First-principles data

BaTiIr (space group P4/nmm, tetragonal) by r2SCAN → average QTAIM atomic volume of Ba 38.3 Å³, average QTAIM atomic volume of Ti 11.1 Å³, average QTAIM atomic volume of Ir 40.7 Å³
YV2Ge2 (space group I4/mmm) by r2SCAN → main component V_zz of the EFG tensor at Ge 8.00 ×10²¹ V/m², EFG asymmetry parameter η at the Ge site 0.00, abs(C_Q) for Ge 37.9 MHz, position of the highest-frequency peak in the germanium NQR spectrum 6.32 MHz
C18H15IO2S (space group P2_1, monoclinic) by r2SCAN+rVV10 → per-atom electron population of the occupied C(2p) states 2.8, C 2p-band center vs. VBM (occupied states) -4.96 eV, per-atom electron population of the occupied H(1s) states 0.7, H 1s-band center vs. VBM (occupied states) -5.74 eV, per-atom electron population of the occupied O(2p) states 4.4, O 2p-band center vs. VBM (occupied states) -4.19 eV
ZrFePt2 (space group I4/mmm, tetragonal) by r2SCAN → magnetic moment at the Zr site -0.22 μ_B, magnetic moment at the Fe site 2.99 μ_B, magnetic moment at the Pt site 0.13 μ_B
Sc4Rh2Ga (space group R-3m, rhombohedral) by r2SCAN → lightness (L*) 72, color coordinate a* 7, colour coordinate b* 4, chroma in the CIE L*a*b* colour space 8
Sr3Zn4 (space group Immm, orthorhombic) by r2SCAN → stiffness coefficient c44 13.5 GPa, stiffness coefficient c55 9.3 GPa, stiffness coefficient c66 17.8 GPa
SrLaAgS3 (space group C2/m) by r2SCAN+rVV10 → calculated band gap 1.28 eV
Zr8In (space group I4/mmm) by r2SCAN → d_NN(Zr–In) 3.16 Å, Zr–Zr nearest-neighbor distance 3.16 Å
Mg2PbZnTe4 (space group Pm, monoclinic) by HSE06 → E_onset (α = 10 μm⁻¹) 2.554 eV, R at 589 nm 27.36 %, refractive index n (λ = 589 nm) 3.192, optical constant k at λ = 589 nm 0.044, refractive index n (λ = 193 nm) 1.807, optical constant k at λ = 193 nm 2.093
Ga3AsSe3 (space group Cm, monoclinic) by r2SCAN+rVV10 → average phonon frequency of the Ga atoms 176 cm^-1, average phonon frequency of the As atoms 191 cm^-1, average phonon frequency of the Se atoms 148 cm^-1
Ti2VO4 (space group C2/m, monoclinic), temperature: 300 by Boltzmann equation in r2SCAN+U (remark: without scattering by spins) → κ_l,avg (300 K, phonon BTE, r2SCAN+U) 18.97 W/m·K, lattice thermal conductivity along the least conductive direction at 300 K (r2SCAN+U) 13.92 W/m·K, κ_lat anisotropy (most conductive over least conductive direction) at T = 300 K calculated with r2SCAN+U 1.59
ZnMnGa4S8 (space group C2, monoclinic), 300 K by r2SCAN → lattice heat conductivity 11 W/m·K, κ_L (isotopically pure) 11 W/m·K, κ_L at 100 nm grain size 4.8 W/m·K, lattice thermal diffusivity 6.3 mm²/s, heat capacity at constant volume (C_v) 1.73 MJ/(m³ K), anharmonic phonon linewidth as a percentage of phonon frequency (weighted by heat capacity) 0.96